DFT results

Formula & Symmetry & Case & Method & Result & measured \\
\hline
NiAgIn4 & P4/mmm & at 3 GPa & HISS & min. optical phonon freq. at Γ (imag. as negative) 80.03 cm^-1 & - \\
In₂GaPSb₂ & No. 156 & - & PBEsol & min. optical phonon freq. at Γ (imag. as negative) 24.55 cm^-1 & - \\
WMoPtAl & F-43m & - & HISS & min. optical phonon freq. at Γ (imag. as negative) 134.8 cm^-1 & - \\
ordered Mg₀.₂₅Hg₀.₂₅Zn₀.₅Se & No. 115 & -3% biaxial strain in the (001) plane & r²SCAN & min. optical phonon freq. at Γ (imag. as negative) 21.92 cm^-1 & - \\
AlHf₄N₄ & No. 87 & on the lattice of ScHf4N4 & r²SCAN & min. optical phonon freq. at Γ (imag. as negative) 43.53 cm^-1 & - \\
NaAlAsH & No. 186 & - & CAM-B3LYP & min. optical phonon freq. at Γ (imag. as negative) 55.18 cm^-1 & - \\
PtPdSi₄ & No. 123 & at 5 GPa & HISS & min. optical phonon freq. at Γ (imag. as negative) 80.65 cm^-1 & - \\
ZrB2C & R-3m & - & PBEsol & min. optical phonon freq. at Γ (imag. as negative) -85.97 cm^-1 & - \\
HfVO4 & I41md & - & PBEsol & min. optical phonon freq. at Γ (imag. as negative) 86.71 cm^-1 & - \\
GeSnS3Te & P3m1 & -1.5% biaxial strain in the (0001) plane & LDA & min. optical phonon freq. at Γ (imag. as negative) 25.02 cm^-1 & - \\
RaCaPd₂O₆ & No. 156 & - & PET-MAD-S 1.6 (machine-learned potential) & min. optical phonon freq. at Γ (imag. as negative) -98.97 cm^-1 & - \\
15R-ZnS & - & +3.6% uniaxial strain along [11-20] & PBEsol & min. optical phonon freq. at Γ (imag. as negative) 47.10 cm^-1; mean clamped-ion dielectric constant 6.059; n∞ (orientational average) 2.462 & unstrained ZnS (phase not stated): electronic permittivity = 5.17, refractive index = 2.26 (at 3000 nm) \\
ordered In₀.₂₅Ga₀.₇₅Sb₀.₇₅As₀.₂₅ & No. 25 & +1.5% uniaxial strain along [100] & MACE-MPA-0 (machine-learned potential) & min. optical phonon freq. at Γ (imag. as negative) 45.00 cm^-1 & - \\
ordered Mg₀.₅Hg₀.₅O & No. 166 & - & PBEsol & min. optical phonon freq. at Γ (imag. as negative) 133.6 cm^-1; mean clamped-ion dielectric constant 5.294; mean κ_lat (T = 300 K) 20.92 W/(m·K); lattice thermal conductivity perpendicular to the c axis at 300 K 17.30 W/(m·K); lattice thermal conductivity parallel to c (300 K) 28.14 W/(m·K); isotopically pure lattice thermal conductivity κ_pure at 300 K, averaged over x, y and z 21.39 W/(m·K) & - \\
CaMgAgY & No. 216 & +2.4% uniaxial strain along [110] & PBEsol & min. optical phonon freq. at Γ (imag. as negative) 63.41 cm^-1 & - \\
KInS & No. 11 & - & HSE06 & min. optical phonon freq. at Γ (imag. as negative) 51.72 cm^-1 & - \\